Computed values

Calculations on CaMg2BiP (P3m1) with r2SCAN+rVV10 and r2SCAN yield a maximum thickness-shear electromechanical coupling coefficient k² of 0.2 %, a highest transverse thin-film piezoelectric coefficient e_31,f of 0.12 C/m² and a (e_31,f²/ε)_max of 0.11 GPa.